HSE06 with spin–orbit coupling predicts that free holes in Ba3Zr2TiO9 (P-3m1, trigonal) has a Seebeck coefficient S at T = 600 K and doping concentration 1e+18 cm⁻³ of 806 uV/K, a Seebeck coefficient S at T = 600 K and doping concentration 1e+19 cm⁻³ of 608 uV/K, a Seebeck coefficient S at T = 600 K and doping concentration 1e+20 cm⁻³ of 410 uV/K and a Seebeck coefficient S at T = 600 K and doping concentration 1e+21 cm⁻³ of 213 uV/K.
HSE06 with spin–orbit coupling gives electrons in Rb4H4Te2O10·10H2O (P-1) a Seebeck coefficient S at T = 600 K and doping concentration 1e+18 cm⁻³ of -554 uV/K, a Seebeck coefficient S at T = 600 K and doping concentration 1e+19 cm⁻³ of -358 uV/K, a Seebeck coefficient S at T = 600 K and doping concentration 1e+20 cm⁻³ of -173 uV/K and a Seebeck coefficient S at T = 600 K and doping concentration 1e+21 cm⁻³ of -42 uV/K.
r²SCAN with spin–orbit coupling predicts that free holes in LiHF2 (R-3m, rhombohedral) (remark: The holes are so heavy that they may hop rather than move in bands, which the calculation assumes) has a Seebeck coefficient S at T = 600 K and doping concentration 1e+18 cm⁻³ of 904 uV/K, a Seebeck coefficient S at T = 600 K and doping concentration 1e+19 cm⁻³ of 706 uV/K, a Seebeck coefficient S at T = 600 K and doping concentration 1e+20 cm⁻³ of 507 uV/K and a Seebeck coefficient S at T = 600 K and doping concentration 1e+21 cm⁻³ of 311 uV/K.
HSE06 with spin–orbit coupling gives electrons in Cu2SiTe2Se (Cmc21) a Seebeck coefficient S at T = 600 K and doping concentration 1e+18 cm⁻³ of -605 uV/K, a Seebeck coefficient S at T = 600 K and doping concentration 1e+19 cm⁻³ of -408 uV/K, a Seebeck coefficient S at T = 600 K and doping concentration 1e+20 cm⁻³ of -220 uV/K and a Seebeck coefficient S at T = 600 K and doping concentration 1e+21 cm⁻³ of -74 uV/K.
r²SCAN with spin–orbit coupling gives negative charge carriers (e⁻) in K2U2O7 (P2_1/c, monoclinic) a Seebeck coefficient S at T = 600 K and doping concentration 1e+18 cm⁻³ of -678 uV/K, a Seebeck coefficient S at T = 600 K and doping concentration 1e+19 cm⁻³ of -480 uV/K, a Seebeck coefficient S at T = 600 K and doping concentration 1e+20 cm⁻³ of -282 uV/K and a Seebeck coefficient S at T = 600 K and doping concentration 1e+21 cm⁻³ of -91 uV/K.
r²SCAN with spin–orbit coupling predicts that negative charge carriers (e⁻) in α-TiNBr (Pmmn, orthorhombic) (remark: The undoped crystal's own electrons and holes change the coefficient by 10 μV/K or more up to 10¹⁸ per cm³ at 900 K, and the second set's often at heavier doping and lower temperature too. Those values hang on the gap, and on giving electrons and holes the same relaxation time. r2SCAN usually makes a gap too narrow. HSE06 gives these bands a gap of 1.61 eV) has a Seebeck coefficient S at T = 600 K and doping concentration 1e+18 cm⁻³ of -538 uV/K, a Seebeck coefficient S at T = 600 K and doping concentration 1e+19 cm⁻³ of -340 uV/K, a Seebeck coefficient S at T = 600 K and doping concentration 1e+20 cm⁻³ of -146 uV/K and a Seebeck coefficient S at T = 600 K and doping concentration 1e+21 cm⁻³ of -23 uV/K.
r²SCAN with spin–orbit coupling predicts that negative charge carriers (e⁻) in BaGaAlS4 (P4/nbm, tetragonal) has a Seebeck coefficient S at T = 600 K and doping concentration 1e+18 cm⁻³ of -472 uV/K, a Seebeck coefficient S at T = 600 K and doping concentration 1e+19 cm⁻³ of -277 uV/K and a Seebeck coefficient S at T = 600 K and doping concentration 1e+20 cm⁻³ of -112 uV/K.
r²SCAN with spin–orbit coupling predicts that holes in baddeleyite-type TiO2 (P21/c) has a Seebeck coefficient S at T = 600 K and doping concentration 1e+18 cm⁻³ of 762 uV/K, a Seebeck coefficient S at T = 600 K and doping concentration 1e+19 cm⁻³ of 564 uV/K, a Seebeck coefficient S at T = 600 K and doping concentration 1e+20 cm⁻³ of 367 uV/K and a Seebeck coefficient S at T = 600 K and doping concentration 1e+21 cm⁻³ of 180 uV/K.
HSE06 with spin–orbit coupling gives free holes in chalcopyrite BeSnAs2 a Seebeck coefficient S at T = 600 K and doping concentration 1e+18 cm⁻³ of 523 uV/K, a Seebeck coefficient S at T = 600 K and doping concentration 1e+19 cm⁻³ of 332 uV/K, a Seebeck coefficient S at T = 600 K and doping concentration 1e+20 cm⁻³ of 167 uV/K and a Seebeck coefficient S at T = 600 K and doping concentration 1e+21 cm⁻³ of 66 uV/K.
r²SCAN with spin–orbit coupling gives holes in Ag2HgSnTe2Se2 (C2) (remark: The undoped crystal's own electrons and holes change the coefficient by 10 μV/K or more up to 10¹⁹ per cm³ at 300 K, up to 10¹⁹ at 600 K and up to 10²⁰ at 900 K, and the second set's often at heavier doping and lower temperature too. Those values, of which some even have their sign reversed, hang on the gap, and on giving electrons and holes the same relaxation time. r2SCAN usually makes a gap too narrow. HSE06 gives these bands a gap of 0.32 eV) a Seebeck coefficient S at T = 600 K and doping concentration 1e+18 cm⁻³ of -71 uV/K, a Seebeck coefficient S at T = 600 K and doping concentration 1e+19 cm⁻³ of 68 uV/K, a Seebeck coefficient S at T = 600 K and doping concentration 1e+20 cm⁻³ of 205 uV/K and a Seebeck coefficient S at T = 600 K and doping concentration 1e+21 cm⁻³ of 96 uV/K.
r²SCAN with spin–orbit coupling gives free holes in BaLa2MgO5 (Immm, orthorhombic) a Seebeck coefficient S at T = 600 K and doping concentration 1e+18 cm⁻³ of 793 uV/K, a Seebeck coefficient S at T = 600 K and doping concentration 1e+19 cm⁻³ of 595 uV/K, a Seebeck coefficient S at T = 600 K and doping concentration 1e+20 cm⁻³ of 397 uV/K and a Seebeck coefficient S at T = 600 K and doping concentration 1e+21 cm⁻³ of 202 uV/K.
HSE06 with spin–orbit coupling gives negative charge carriers (e⁻) in CuInP2Se6 (P-31c, trigonal) a Seebeck coefficient S at T = 600 K and doping concentration 1e+18 cm⁻³ of -384 uV/K, a Seebeck coefficient S at T = 600 K and doping concentration 1e+19 cm⁻³ of -198 uV/K and a Seebeck coefficient S at T = 600 K and doping concentration 1e+20 cm⁻³ of -96 uV/K.